Simulation summary

We ran r²SCAN+rVV10 with HSE06 band edges on Ia-3 Dy<sub>2</sub>O<sub>3</sub>(110) deposited on P6<sub>3</sub>/mmc LiO(11-20) (remark: 4f levels left out) and found that its band offset VBM(Dy<sub>2</sub>O<sub>3</sub>) − VBM(LiO) is -0.09 eV and its band offset CBM(Dy<sub>2</sub>O<sub>3</sub>) − CBM(LiO) is 1.04 eV.
We ran r²SCAN+rVV10 with HSE06 band edges on F-43m ThNiSn(110) deposited on F-43m BAs(110) and found that its band offset VBM(ThNiSn) − VBM(BAs) is 0.148 eV and its band offset CBM(ThNiSn) − CBM(BAs) is -1.37 eV.